| Formula | Symmetry | Method | Remark | E_MCA (positive: easy axis, negative: easy plane) [meV/atom] | Magnetocrystalline anisotropy energy per unit volume (positive values favor an easy axis) [MJ/m³] | Orbital magnetic moment μL of the most magnetic species [μ_B] |
|---|---|---|---|---|---|---|
| AlB2-type chromium diboride | P6/mmm | BEEF-vdW | doubtful | 0.035 | 0.731 | -0.020 |